We ran r2SCAN+rVV10 on Lu2In3P5 (space group Pm) and found that its largest atomic moment is 0.38 μB, its magnetisation is 0.00 T and its size of the spin polarisation at Fermi level is 0.00 %.
We ran DFT (r2SCAN) on Ag5Cu3(PO4)4 (space group C2/c) and found that its energy above hull is 17 meV/atom, its cohesive energy is 4.48 eV/atom and its density is 5.36 g/cm³.